At the r2SCAN level, Cu₂CdSiTe₂S₂ (C2, monoclinic) shows a bulk/shear modulus ratio of 2.44, a vl of 4.38 km/s, a transverse wave speed cT of 2.26 km/s, a Debye-averaged speed of sound of 2.53 km/s, a θD of 264 K and a κ_min of 0.61 W m-1 K-1. At the r2SCAN level, RuPt₅ (P4/mmm, tetragonal) (remark: metallic, and in good metals electrons carry most of the heat) shows a bulk/shear modulus ratio of 3.17, a vl of 4.49 km/s, a transverse wave speed cT of 2.12 km/s, a Debye-averaged speed of sound of 2.38 km/s, a θD of 288 K and a κ_min of 0.80 W m-1 K-1. According to r2SCAN+rVV10, Ag₂CuSnTe₄ (I-42m, tetragonal) (remark: metallic, and in good metals electrons carry most of the heat) has a bulk/shear modulus ratio of 4.14, a vl of 3.27 km/s, a transverse wave speed cT of 1.40 km/s, a Debye-averaged speed of sound of 1.58 km/s, a θD of 151 K and a κ_min of 0.35 W m-1 K-1. According to r2SCAN+rVV10, SrCa₅Te₆ (C2/m, monoclinic) has a bulk/shear modulus ratio of 1.54, a vl of 4.14 km/s, a transverse wave speed cT of 2.44 km/s, a Debye-averaged speed of sound of 2.71 km/s, a θD of 252 K and a κ_min of 0.49 W m-1 K-1. According to r2SCAN, BaSr₃Mg₄ (P4/mmm, tetragonal) (remark: metallic, and in good metals electrons carry most of the heat) has a bulk/shear modulus ratio of 1.70, a vl of 3.57 km/s, a transverse wave speed cT of 2.05 km/s, a Debye-averaged speed of sound of 2.28 km/s, a θD of 201 K and a κ_min of 0.38 W m-1 K-1. At the r2SCAN level, HfTa₃Mn₈ (P3m1, trigonal) (remark: metallic, and in good metals electrons carry most of the heat) shows a bulk/shear modulus ratio of 0.97, a vl of 4.63 km/s, a transverse wave speed cT of 3.05 km/s, a Debye-averaged speed of sound of 3.34 km/s, a θD of 408 K and a κ_min of 1.0 W m-1 K-1. According to r2SCAN+U, CoRh₂TeO₈ (Cmmm, orthorhombic) (remark: metallic, and in good metals electrons carry most of the heat) has a bulk/shear modulus ratio of 2.24, a vl of 6.87 km/s, a transverse wave speed cT of 3.63 km/s, a Debye-averaged speed of sound of 4.06 km/s, a θD of 549 K and a κ_min of 1.6 W m-1 K-1. At the r2SCAN level, Ti₄SiC₂ (Cmcm, orthorhombic) (remark: metallic, and in good metals electrons carry most of the heat) shows a bulk/shear modulus ratio of 1.54, a vl of 8.81 km/s, a transverse wave speed cT of 5.20 km/s, a Debye-averaged speed of sound of 5.76 km/s, a θD of 735 K and a κ_min of 2.0 W m-1 K-1. According to r2SCAN, V₂Mn₃ (I4/mmm, tetragonal) (remark: metallic, and in good metals electrons carry most of the heat) has a bulk/shear modulus ratio of 1.21, a vl of 5.62 km/s, a transverse wave speed cT of 3.52 km/s, a Debye-averaged speed of sound of 3.88 km/s, a θD of 482 K and a κ_min of 1.2 W m-1 K-1. According to r2SCAN, Mo₂ZnC (R3m, rhombohedral) (remark: metallic, and in good metals electrons carry most of the heat) has a bulk/shear modulus ratio of 1.79, a vl of 6.31 km/s, a transverse wave speed cT of 3.57 km/s, a Debye-averaged speed of sound of 3.97 km/s, a θD of 501 K and a κ_min of 1.3 W m-1 K-1. At the r2SCAN level, RhIr3 (I4/mmm) (remark: metallic, and in good metals electrons carry most of the heat) shows a bulk/shear modulus ratio of 1.61, a vl of 5.70 km/s, a transverse wave speed cT of 3.32 km/s, a Debye-averaged speed of sound of 3.68 km/s, a θD of 454 K and a κ_min of 1.2 W m-1 K-1. According to r2SCAN, CaIrSiO₆ (P-31c, trigonal) has a bulk/shear modulus ratio of 2.00, a vl of 6.24 km/s, a transverse wave speed cT of 3.42 km/s, a Debye-averaged speed of sound of 3.81 km/s, a θD of 500 K and a κ_min of 1.4 W m-1 K-1. According to r2SCAN, YPd3Zn2 (P63/mmc) (remark: metallic, and in good metals electrons carry most of the heat) has a bulk/shear modulus ratio of 3.45, a vl of 4.36 km/s, a transverse wave speed cT of 1.99 km/s, a Debye-averaged speed of sound of 2.24 km/s, a θD of 260 K and a κ_min of 0.71 W m-1 K-1. At the r2SCAN level, Cu₅AgZn₂ (Amm2, orthorhombic) (remark: metallic, and in good metals electrons carry most of the heat) shows a bulk/shear modulus ratio of 3.25, a vl of 4.65 km/s, a transverse wave speed cT of 2.17 km/s, a Debye-averaged speed of sound of 2.44 km/s, a θD of 312 K and a κ_min of 0.92 W m-1 K-1. At the r2SCAN level, half-Heusler HfIrBi shows a bulk/shear modulus ratio of 2.41, a vl of 4.01 km/s, a transverse wave speed cT of 2.07 km/s, a Debye-averaged speed of sound of 2.32 km/s, a θD of 246 K and a κ_min of 0.58 W m-1 K-1. According to r2SCAN, SrAuGa (Imm2) (remark: metallic, and in good metals electrons carry most of the heat) has a bulk/shear modulus ratio of 2.28, a vl of 3.19 km/s, a transverse wave speed cT of 1.68 km/s, a Debye-averaged speed of sound of 1.88 km/s, a θD of 194 K and a κ_min of 0.44 W m-1 K-1. According to r2SCAN+rVV10, TeSe (Fm-3m, cubic) (remark: metallic, and in good metals electrons carry most of the heat) has a bulk/shear modulus ratio of 6.60, a vl of 3.57 km/s, a transverse wave speed cT of 1.27 km/s, a Debye-averaged speed of sound of 1.44 km/s, a θD of 143 K and a κ_min of 0.38 W m-1 K-1. At the r2SCAN level, ScZrGa (Fmmm) (remark: metallic, and in good metals electrons carry most of the heat) shows a bulk/shear modulus ratio of 2.21, a vl of 5.10 km/s, a transverse wave speed cT of 2.71 km/s, a Debye-averaged speed of sound of 3.03 km/s, a θD of 328 K and a κ_min of 0.78 W m-1 K-1. At the r2SCAN level, La3Fe2Ga9 (Immm) (remark: metallic, and in good metals electrons carry most of the heat) shows a bulk/shear modulus ratio of 1.57, a vl of 4.46 km/s, a transverse wave speed cT of 2.62 km/s, a Debye-averaged speed of sound of 2.90 km/s, a θD of 321 K and a κ_min of 0.74 W m-1 K-1. At the r2SCAN+rVV10 level, RhSeF (C2/m) shows a bulk/shear modulus ratio of 2.08, a vl of 3.47 km/s, a transverse wave speed cT of 1.88 km/s, a Debye-averaged speed of sound of 2.10 km/s, a θD of 244 K and a κ_min of 0.62 W m-1 K-1. At the r2SCAN level, SrScAu₂Ga₂ (P-3m1, trigonal) (remark: metallic, and in good metals electrons carry most of the heat) shows a bulk/shear modulus ratio of 1.91, a vl of 3.87 km/s, a transverse wave speed cT of 2.15 km/s, a Debye-averaged speed of sound of 2.39 km/s, a θD of 256 K and a κ_min of 0.59 W m-1 K-1. At the r2SCAN+rVV10 level, C14H14Cu2I2N4 (P-1) shows a bulk/shear modulus ratio of 2.22, a vl of 3.23 km/s, a transverse wave speed cT of 1.71 km/s, a Debye-averaged speed of sound of 1.91 km/s, a θD of 254 K and a κ_min of 0.73 W m-1 K-1. According to r2SCAN, InGe₂NbO₈ (I-4m2, tetragonal) has a bulk/shear modulus ratio of 2.58, a vl of 7.48 km/s, a transverse wave speed cT of 3.78 km/s, a Debye-averaged speed of sound of 4.24 km/s, a θD of 561 K and a κ_min of 1.7 W m-1 K-1. According to r2SCAN+rVV10, C₂H₁₀Ga₂Ge₄N₂O₁₂ (P-1, triclinic) has a bulk/shear modulus ratio of 1.91, a vl of 4.69 km/s, a transverse wave speed cT of 2.61 km/s, a Debye-averaged speed of sound of 2.90 km/s, a θD of 399 K and a κ_min of 1.2 W m-1 K-1. At the r2SCAN level, RhCu₅Al₆ (Cmmm, orthorhombic) (remark: metallic, and in good metals electrons carry most of the heat) shows a bulk/shear modulus ratio of 2.38, a vl of 6.12 km/s, a transverse wave speed cT of 3.18 km/s, a Debye-averaged speed of sound of 3.55 km/s, a θD of 451 K and a κ_min of 1.3 W m-1 K-1. According to r2SCAN+rVV10, SrAs₂Se₄ (P1, triclinic) has a bulk/shear modulus ratio of 2.49, a vl of 2.73 km/s, a transverse wave speed cT of 1.40 km/s, a Debye-averaged speed of sound of 1.56 km/s, a θD of 152 K and a κ_min of 0.33 W m-1 K-1. At the r2SCAN level, InNbSeS (P3m1, trigonal) (remark: metallic, and in good metals electrons carry most of the heat) shows a bulk/shear modulus ratio of 1.97, a vl of 3.76 km/s, a transverse wave speed cT of 2.07 km/s, a Debye-averaged speed of sound of 2.31 km/s, a θD of 244 K and a κ_min of 0.55 W m-1 K-1. According to r2SCAN+rVV10, Ba₂CaAl₂Sb₄ (C2/m, monoclinic) has a bulk/shear modulus ratio of 1.67, a vl of 3.71 km/s, a transverse wave speed cT of 2.14 km/s, a Debye-averaged speed of sound of 2.38 km/s, a θD of 223 K and a κ_min of 0.44 W m-1 K-1. According to r2SCAN, Rb₄GeO₄ (P2₁/c, monoclinic) has a bulk/shear modulus ratio of 2.69, a vl of 3.24 km/s, a transverse wave speed cT of 1.62 km/s, a Debye-averaged speed of sound of 1.82 km/s, a θD of 197 K and a κ_min of 0.48 W m-1 K-1. At the r2SCAN level, WMn₂B (Cmcm, orthorhombic) (remark: metallic, and in good metals electrons carry most of the heat) shows a bulk/shear modulus ratio of 1.51, a vl of 6.38 km/s, a transverse wave speed cT of 3.78 km/s, a Debye-averaged speed of sound of 4.19 km/s, a θD of 564 K and a κ_min of 1.6 W m-1 K-1. At the r2SCAN level, Y₈As₃Se₅ (R-3m, rhombohedral) (remark: metallic, and in good metals electrons carry most of the heat) shows a bulk/shear modulus ratio of 1.60, a vl of 5.09 km/s, a transverse wave speed cT of 2.97 km/s, a Debye-averaged speed of sound of 3.30 km/s, a θD of 339 K and a κ_min of 0.73 W m-1 K-1. According to r2SCAN, Mg4Ni2GaAl (P-6m2) (remark: metallic, and in good metals electrons carry most of the heat) has a bulk/shear modulus ratio of 1.63, a vl of 5.96 km/s, a transverse wave speed cT of 3.46 km/s, a Debye-averaged speed of sound of 3.84 km/s, a θD of 449 K and a κ_min of 1.1 W m-1 K-1.